First-principles data

When FeCo$_5$ (Cmmm, orthorhombic) is calculated with r2SCAN, the local magnetic moment on Fe is 3.00 μB.

When Cs$_3$RbSc$_2$Br$_9$ (P$\bar{3}$m1, trigonal) is calculated with r²SCAN+rVV10, the local magnetic moment on Sc is 0.35 μB.

We ran r²SCAN+U on Ce$_6$PuO$_{12}$ (R$\bar{3}$, rhombohedral) and found that its local magnetic moment on Ce is 0.64 μB and its local magnetic moment on Pu is 3.57 μB.

When In2UBr4F2 (C2/m) is calculated with r²SCAN+rVV10, the local magnetic moment on U is 1.57 μB and the local magnetic moment on F is -0.04 μB.